According to DFT (PBEsol), CrMoN2 (P4/mmm) has a unit cell volume (4 atoms) of 37.13 Å³.
At the DFT (PBEsol) level, LaO2 (Fm-3m) shows a unit cell volume (Z = 4) of 182.8 Å³.
According to r2SCAN meta-GGA, Sr3In intermetallic (No. 225) has a unit cell volume of 640.2 Å³ and a number of atoms in the cell of 16.
According to r2SCAN+rVV10, NiHfSe4 (nickel hafnium selenide) (No. 164) has a unit cell volume of 1032 Å³, a number of atoms in the cell of 48 and a volume per atom of 21.49 Å³.
According to DFT (PBE), CrVO2S2 (Cmmm) has a unit cell volume of 158.4 Å³ and a number of formula units Z of 2.
According to r2SCAN+rVV10, Ag4NiTe4 (P-3m1) has a unit cell volume of 229.0 Å³, a number of atoms in the cell of 9 and a volume per atom of 25.45 Å³.
At the r2SCAN meta-GGA level, Ba2Mn2O5 (barium manganese oxide) (No. 141) shows a unit cell volume (Z = 4) of 585.4 Å³.
At the MS-PBEl level, V3C4 (vanadium carbide) (No. 71) shows a unit cell volume of 113.3 Å³ and a number of atoms in the cell of 14.
According to r2SCAN+rVV10, Bi2VTe5 (bismuth vanadium telluride) (No. 6) has a unit cell volume (Z = 2) of 512.3 Å³ and a volume per atom of 32.02 Å³.
At the MACE-MPA-0 (machine-learned potential) level, Ba3BAsO3 (P63/mmc) shows a unit cell volume of 370.6 Å³ and a number of atoms in the cell of 16.
At the r2SCAN meta-GGA level, Cs2NdNpO6 (cesium neodymium neptunium oxide) (No. 225) shows a unit cell volume (Z = 4) of 704.0 Å³ and a volume per atom of 17.60 Å³.
According to HSE06 hybrid DFT, Ge3KNa2S6 (No. 2) has a unit cell volume (24 atoms) of 645.6 Å³.